DFT results

r2SCAN predicts that the 121Sb Mössbauer parameters of tetragonal Sn3Ir4Ba2Sb [P-4m2, no. 115] has an isomer shift against InSb (Sb) of 1.40 mm/s, a quadrupole coupling (Sb) of 5.42 mm/s, a field gradient Vzz (Sb) of -12.4 ×10²¹ V/m² and a field gradient's asymmetry (Sb) of 0.00.